First-principles data

| compound | space group | method | remark | result |
|---|---|---|---|---|
| rhombohedral chromium(III) sulfide | - | PBE | not the ground state | unit cell volume (hexagonal axes) 529.9 Å³; number of atoms in the cell 30; volume per atom 17.66 Å³ |
| Sn4Se5S3 | Cm | PET-MAD-S 1.6+D3(BJ) (machine-learned potential) | - | unit cell volume 597.8 Å³; number of formula units Z 2 |
| fluorite titanium dioxide | Fm-3m | PBE | - | volume of the unit cell (Z = 4) 112.9 Å³; volume per atom 9.404 Å³ |
| CaVO3 | P4mm | r2SCAN+U+rVV10 | - | unit cell volume 55.85 Å³; number of atoms in the cell 5 |
| Sn2Ag3Ni3 | R-3m | PBEsol | - | unit cell volume (hexagonal axes, 24 atoms) 371.4 Å³ |
| Ca2MnOsO6 | P21/m | r2SCAN | - | unit-cell volume (Z = 2) 226.0 Å³; volume per atom 11.30 Å³ |
| Au2SrTe2 | I41/amd | r2SCAN+rVV10 | - | cell volume (Z = 4) 625.8 Å³; volume per atom 31.29 Å³ |
| Pt9FeTa2 | P4/mmm | r2SCAN | - | volume of the conventional unit cell 184.4 Å³; number of formula units Z 1 |